With HSE06, we obtain for a pair made of a C-for-O substitution and an O monovacancy in alpha-quartz SiO2 (remark: the host may rearrange around C_O–v_O(+4); C_O–v_O(+4) may not be converged) a binding energy (positive if they attract) (Fermi level at the valence band's top) of -2.19 eV.

Calculations on a pair made of interstitial N and interstitial N in wurtzite GaN (P63mc) with HSE06 yield a binding energy (positive if they attract) (Fermi level at the valence band's top) of 1.06 eV, a binding energy (positive if they attract) (Fermi level at mid-gap) of 1.76 eV, a binding energy (positive if they attract) (Fermi level at the conduction band's bottom) of 0.46 eV and a binding energy (positive if they attract) (between neutral defects) of 1.65 eV.

With HSE06, we obtain for a pair made of a N monovacancy and interstitial H in Si2N2O (Cmc21) (remark: v_N–H_i can rearrange into a lower defect; v_N can rearrange into a lower defect) a binding energy (positive if they attract) (v_N(+1) + H_i(+1) → v_N–H_i(+2)) of -0.15 eV and a binding energy (positive if they attract) (v_N(-1) + H_i(-1) → v_N–H_i(-2)) of 0.40 eV.

With HSE06, we obtain for a pair made of an O-for-C substitution and a Sc-for-Si substitution in 4H-SiC a binding energy (positive if they attract) (O_C(+2) + Sc_Si(-1) → O_C–Sc_Si(+1)) of 2.51 eV, a binding energy (positive if they attract) (O_C(+1) + Sc_Si(-1) → O_C–Sc_Si(0)) of 2.13 eV and a binding energy (positive if they attract) (O_C(0) + Sc_Si(-1) → O_C–Sc_Si(-1)) of 1.84 eV.

With HSE06, we obtain for Fe on Ga's site next to Zr on Ga's site in beta-Ga2O3 (C2/m) a binding energy (positive if they attract) (Fermi level at the host's own trapped hole's level) of -0.35 eV, a binding energy (positive if they attract) (Fermi level at mid-gap) of 0.05 eV, a binding energy (positive if they attract) (Fermi level at the conduction band's bottom) of 0.64 eV and a binding energy (positive if they attract) (between neutral defects) of 1.03 eV.

With HSE06, we obtain for Al on Ge's site next to Hf on Ge's site in α-quartz GeO2 (P3121) a binding energy (positive if they attract) (Fermi level at mid-gap) of -0.12 eV, a binding energy (positive if they attract) (Fermi level at the conduction band's bottom) of -0.12 eV and a binding energy (positive if they attract) (between neutral defects) of 0.13 eV.

With PBE0, we obtain for a pair made of a B-for-Si substitution and interstitial H in hafnon (HfSiO4) a binding energy (positive if they attract) (B_Si(0) + H_i(+1) → B_Si–H_i(+1)) of 0.69 eV, a binding energy (positive if they attract) (B_Si(-1) + H_i(+1) → B_Si–H_i(0)) of 1.25 eV and a binding energy (positive if they attract) (B_Si(-1) + H_i(-1) → B_Si–H_i(-2)) of -0.80 eV.

With r2SCAN, we obtain for In on Hf's site next to Sc on Hf's site in monoclinic HfO2 (P21/c) a binding energy (positive if they attract) (In_Hf(0) + Sc_Hf(-1) → In_Hf–Sc_Hf(-1)) of 0.02 eV and a binding energy (positive if they attract) (In_Hf(-1) + Sc_Hf(-1) → In_Hf–Sc_Hf(-2)) of -0.17 eV.

With r2SCAN, we obtain for a pair made of a Cd monovacancy and interstitial H in zinc blende CdTe a binding energy (positive if they attract) (v_Cd(0) + H_i(+1) → v_Cd–H_i(+1)) of 0.75 eV and a binding energy (positive if they attract) (v_Cd(-2) + H_i(+1) → v_Cd–H_i(-1)) of 1.26 eV.

With r2SCAN, we obtain for O on F's site next to interstitial F in CaF2 (Fm-3m) (remark: O_F–F_i(-2) is lower with its parts further apart) a binding energy (positive if they attract) (O_F(-1) + F_i(-1) → O_F–F_i(-2)) of -0.45 eV.

With HSE06, we obtain for a pair made of an Y-for-Sn substitution and a Sn monovacancy in α-SnO a binding energy (positive if they attract) (Fermi level at the valence band's top) of 0.71 eV, a binding energy (positive if they attract) (Fermi level at mid-gap) of 0.71 eV, a binding energy (positive if they attract) (Fermi level at the conduction band's bottom) of 0.71 eV and a binding energy (positive if they attract) (between neutral defects) of 1.32 eV.

Calculations on a pair made of substitutional As and substitutional P in diamond cubic Si with HSE06 yield a binding energy (positive if they attract) (Fermi level at the valence band's top) of -0.80 eV, a binding energy (positive if they attract) (Fermi level at mid-gap) of -0.71 eV, a binding energy (positive if they attract) (Fermi level at the conduction band's bottom) of 0.28 eV and a binding energy (positive if they attract) (between neutral defects) of 0.28 eV.

Calculations on In on Sn's site next to In on Sn's site in rutile SnO2 (P42/mnm) with HSE06 yield a binding energy (positive if they attract) (Fermi level at the valence band's top) of -0.01 eV, a binding energy (positive if they attract) (Fermi level at mid-gap) of -0.39 eV, a binding energy (positive if they attract) (Fermi level at the conduction band's bottom) of -0.39 eV and a binding energy (positive if they attract) (between neutral defects) of 0.32 eV.

With HSE06, we obtain for Ge on Al's site next to Si on Al's site in alpha-Al2O3 (R-3c) (remark: some electrons of Ge_Al(-3) may be the host's own; some electrons of Si_Al(-3) may be the host's own) a binding energy (positive if they attract) (Fermi level at the conduction band's bottom) of 0.13 eV.

With HSE06, we obtain for Cl on Te's site next to Cl on Te's site in ZnTe (F-43m) (remark: the host may rearrange around Cl_Te–Cl_Te(0)) a binding energy (positive if they attract) (between neutral defects) of 1.71 eV.

With r2SCAN, we obtain for a pair made of a Mg-for-Cu substitution and interstitial H in Cu2O (Pn-3m) (remark: the host may rearrange around Mg_Cu–H_i(+1)) a binding energy (positive if they attract) (Mg_Cu(+1) + H_i(0) → Mg_Cu–H_i(+1)) of 0.80 eV.

With HSE06, we obtain for a pair made of a Mg-for-Al substitution and an Al monovacancy in rhombohedral AlLaO3 (R-3c) (remark: the host may rearrange around Mg_Al–v_Al(0); a level of Mg_Al–v_Al may be missing) a binding energy (positive if they attract) (between neutral defects) of 1.56 eV.

Calculations on Al on In's site next to Ga on In's site in bixbyite In2O3 (Ia-3) with HSE06 yield a binding energy (positive if they attract) (Al_In(+1) + Ga_In(0) → Al_In–Ga_In(+1)) of 0.11 eV and a binding energy (positive if they attract) (Al_In(0) + Ga_In(0) → Al_In–Ga_In(0)) of -0.14 eV.

Calculations on a pair made of a Mg-for-Sc substitution and an O monovacancy in cubic Sc2O3 (Ia-3) with HSE06 yield a binding energy (positive if they attract) (Fermi level at mid-gap) of 0.98 eV, a binding energy (positive if they attract) (Fermi level at the conduction band's bottom) of -0.18 eV and a binding energy (positive if they attract) (between neutral defects) of 4.01 eV.

Calculations on a pair made of a Nb-for-W substitution and a S monovacancy in 2H-WS2 (P63/mmc) with HSE06 yield a binding energy (positive if they attract) (Nb_W(-1) + v_S(0) → Nb_W–v_S(-1)) of 0.09 eV.

Calculations on Al on Hf's site next to La on Zr's site in HfZrO4 (Pc) (an ordered alloy) with HSE06 (remark: the host may rearrange around Al_Hf–La_Zr(+1); a lower state of Al_Hf–La_Zr(+1) may be missing; Al_Hf–La_Zr can rearrange into a lower defect; the host may rearrange around La_Zr(+1)) yield a binding energy (positive if they attract) (Al_Hf(0) + La_Zr(+1) → Al_Hf–La_Zr(+1)) of 1.82 eV.

With HSE06, we obtain for interstitial H next to interstitial N in wurtzite AlN (P63mc) (remark: H_i–N_i(-4) may not be converged) a binding energy (positive if they attract) (Fermi level at the conduction band's bottom) of -0.79 eV.

Calculations on La on Zr's site next to Mg on Zr's site in monoclinic ZrO2 (P21/c) with r2SCAN (remark: the host may rearrange around La_Zr–Mg_Zr(-1)) yield a binding energy (positive if they attract) (La_Zr(-1) + Mg_Zr(0) → La_Zr–Mg_Zr(-1)) of 0.95 eV.

Calculations on a pair made of substitutional As and substitutional O in C (Fd-3m) with HSE06 (remark: As_C–O_C(0) has rearranged away from the named sites) yield a binding energy (positive if they attract) (As_C(+1) + O_C(-1) → As_C–O_C(0)) of 3.78 eV.

Calculations on a pair made of a Zr-for-La substitution and an O monovacancy in A-type La2O3 with HSE06 yield a binding energy (positive if they attract) (Zr_La(+1) + v_O(+1) → Zr_La–v_O(+2)) of 0.23 eV.

Calculations on a pair made of an O monovacancy and interstitial H in wurtzite BeO (P63mc) with r2SCAN (remark: the atom fills the vacancy) yield a binding energy (positive if they attract) (v_O(0) + H_i(+1) → v_O–H_i(+1)) of 4.08 eV.

With HSE06, we obtain for an oxygen–titanium divacancy in anatase TiO2 (I41/amd) (remark: the host may rearrange around v_O–v_Ti(+1); the host may rearrange around v_Ti(-1)) a binding energy (positive if they attract) (v_O(+2) + v_Ti(-1) → v_O–v_Ti(+1)) of 1.22 eV.

Calculations on a pair made of a N-for-As substitution and a Te-for-As substitution in zinc blende GaAs (F-43m) with HSE06 yield a binding energy (positive if they attract) (N_As(0) + Te_As(+1) → N_As–Te_As(+1)) of 0.07 eV.